First-principles data

| Crystal | Symmetry | Functional | Shortest Ir–Al bond length [Å] | Shortest Sc–Al bond length [Å] |
|---|---|---|---|---|
| Sc$_{2}$Ir$_{3}$Al$_{9}$ | C2/c | r²SCAN | 2.49 | 2.94 |